| crystal | symmetry | method | longitudinal speed of sound in a polycrystal [km/s] | transverse speed of sound in a polycrystal [km/s] | elastic Debye temperature [K] |
|---|---|---|---|---|---|
| cubic Mg2AgSb (magnesium silver antimonide) | #225 | DFT (PBEsol) | 3.949 | 1.976 | 239.6 |
| cubic AgSnSb (silver tin antimonide) | #216 | DFT (PBEsol) | 3.391 | 1.377 | 157.9 |